Computed values

Compound; Space group; System; experiment; Theory; Remark; Result
Li3Sc3TiSe8; R-3m; -; -; r²SCAN shifted to the HSE06 gap; -; "n(E ⊥ c) at 589 nm 3.31; refractive index for 589 nm light polarised parallel to the c-axis 2.90"
Tb(OH)2Cl; P2_1/m; -; -; r²SCAN+rVV10; 4f levels left out; "E_hull 0.0 meV/atom; ρ 5.48 g/cc"
BaFe3(PO4)3; Imma; -; -; hybrid DFT (HSE06); -; calculated direct gap Eg^dir 2.58 eV
Pb4SSe3; C2/m; -; -; HSE12; -; calculated energy gap 0.98 eV
Pm-3m BaZrO3(100) on Fm-3m Ba2MgWO6(100); -; -; -; r²SCAN+rVV10 with HSE06 band edges; -; "Ev(BaZrO3) - Ev(Ba2MgWO6) 0.626 eV; Ec(BaZrO3) - Ec(Ba2MgWO6) 1.02 eV"
AgPt2Se4; P2/m; -; -; hybrid DFT (HSE06); -; calculated energy gap 0.67 eV
La2PdGa2; C2/m; -; -; DFT (r2SCAN); metallic, and in good metals electrons carry most of the heat; "bulk/shear modulus ratio 2.60; longitudinal sound velocity 3.76 km s⁻¹; speed of sound (transverse waves) 1.90 km s⁻¹; average elastic wave velocity vm 2.13 km s⁻¹; TD 221 K; lower limit of lattice thermal conductivity 0.51 W m⁻¹ K⁻¹"
Ca2Hf3O8; C2/m; free carriers (electrons); -; HSE06 with spin–orbit coupling; -; "Seebeck coefficient at 600 K and a carrier concentration of 1e+18 cm⁻³ -605 μV K⁻¹; Seebeck coefficient at 600 K and a carrier concentration of 1e+19 cm⁻³ -408 μV K⁻¹; Seebeck coefficient at 600 K and a carrier concentration of 1e+20 cm⁻³ -220 μV K⁻¹; Seebeck coefficient at 600 K and a carrier concentration of 1e+21 cm⁻³ -95 μV K⁻¹"
smithsonite (zinc carbonate); R-3c; free carriers (electrons); -; r²SCAN with spin–orbit coupling; -; "Seebeck coefficient at room temperature and a carrier concentration of 1e+18 cm⁻³ -511 μV K⁻¹; Seebeck coefficient at room temperature and a carrier concentration of 1e+19 cm⁻³ -315 μV K⁻¹; Seebeck coefficient at room temperature and a carrier concentration of 1e+20 cm⁻³ -136 μV K⁻¹; Seebeck coefficient at room temperature and a carrier concentration of 1e+21 cm⁻³ -38 μV K⁻¹"
Pd5Sn; C2; -; -; PET-OMAD-S (machine-learned potential); without LO-TO splitting; highest optical phonon frequency at Γ 203 cm⁻¹
Er3Si5/Si (001) interface, with interfacial Sc; -; -; -; r²SCAN with HSE06 band edges; "this method failed its lab check; 4f levels left out"; "electron injection barrier 0.17 eV; hole injection barrier 0.95 eV"
BiAmRu2O7; Imma; -; -; DFT (r2SCAN); -; calculated energy gap 0.00 eV
V5Cu; P4/mmm; -; -; DFT-PBEsol; -; ΔHf 0.05 eV atom⁻¹
La3BO3N2; Pnma; S on N's site, site 4c at 0.23 0.25 0.53; -; hybrid DFT (HSE06); -; "(+1/0) CTL above the VBM 2.13 eV; (+1/0) CTL below the CBM 0.01 eV"
CuMnInSe3; Cm; -; -; r²SCAN+rVV10; -; "DOS-weighted average phonon frequency ωav 143 cm⁻¹; Debye temperature ΘD based on the mean phonon frequency ⟨ω⟩ 274 K; largest gap in the vibrational density of states (VDOS) 9 cm⁻¹; ZPE 26.5 meV/atom; cv at 298 K 0.303 J/(g K)"
4H-silicon carbide; P6_3mc; Ge-for-Si substitution complexed with a Sc-for-Si substitution; -; DFT (r2SCAN); at or just beyond a band edge in HSE06; (+1/0) CTL above the VBM -0.19 eV
AlSiPo; R-3m; -; -; r²SCAN+rVV10 shifted to the HSE06 gap; -; "calculated onset–gap separation (E_onset − E_gap) 0.86 eV; energy at which direct absorption first reaches 10 per micrometre 2.69 eV; absorption coefficient at 589 nm from direct transitions 0.81 per μm; η_max of an ideal 0.5 μm thick solar cell (direct transitions only) 11.9 %"
melt-quenched amorphous SiN1.333; -; H interstitial, arithmetic mean over sites; -; hybrid DFT (HSE06); "this method missed its lab check in oxides; a learned potential made the glass; only 2 of 12 sites gave a value"; "ε_vert(0→+1) − E_VBM 0.14 eV; energy separation from the vertical 0 → +1 level up to the conduction band edge 4.14 eV"
B2 NiMn; -; -; -; r²SCAN+SOC; -; net spin moment 2.38 μ_B/atom
AgGaTe2 (silver gallium telluride); I-42d; -; density = 5.96 g/cm³ (chalcopyrite), a = 6.288, c = 11.949 Å (chalcopyrite); DFT (r2SCAN); -; "ρ 5.862 g/cc; average nearest-neighbor distance 2.678 Å; lattice parameter along the a axis 6.356 Å; c 12.14 Å; mean distance d_avg of the 4 nearest atoms from the Te site 2.713 Å"
ordered Ba0.375Ca0.625; R-3m; -; -; DFT (r2SCAN); -; ΔHf 0.04 eV atom⁻¹
Ba2Rh4Ge5; Cmcm; -; -; DFT (r2SCAN); -; "electric field gradient (EFG) Vzz at barium nuclei 14.9 ×10²¹ V/m²; (Vxx − Vyy)/Vzz at the Ba site 0.22; unsigned quadrupole coupling constant (QCC) of Ba 84.8 MHz; highest Ba NQR frequency 42.7 MHz"
LiSb2Se4; Fd-3m; -; -; r²SCAN+rVV10; -; "ωp (E ∥ a) 2.41 eV; plasma energy along the b direction 2.41 eV; c-axis plasma energy ħω_p 2.41 eV; intraband plasma frequency maximised over crystal directions 2.41 eV"
Cd5TeS4; I-4m2; interstitial H; -; hybrid DFT (HSE06); -; "(+1/0) CTL above the VBM 1.36 eV; (+1/0) CTL below the CBM 0.02 eV"